First-principles data

r2SCAN predicts that Mo4AuGeC2 (P-6m2) (-1.6% uniaxial strain along [11-20]) has a lattice constant c of 12.96 Å, a ρ of 10.38 g/cm^3, an average nearest-neighbor distance of 2.268 Å, a shortest center-to-vertex distance in the Au coordination polyhedron of 2.906 Å, a maximum first-shell Au–neighbour separation r_max of 3.122 Å and an average transverse strain of 0.520 %.
r2SCAN predicts that tetragonal InAgMg2Se4 (No. 121) ((100) plane strained biaxially by +1.5%) has a lattice constant c of 11.95 Å, a ρ of 4.452 g/cm^3, an average nearest-neighbor distance of 2.598 Å, a shortest center-to-vertex distance in the Ag coordination polyhedron of 2.673 Å, a maximum first-shell Ag–neighbour separation r_max of 2.673 Å and a perpendicular strain ε⊥ along the (100) normal of -2.148 %.
r2SCAN predicts that BaAgInGa2 (Imm2) (remark: doubtful: two programs disagree under PBEsol) has a lattice constant c of 11.71 Å.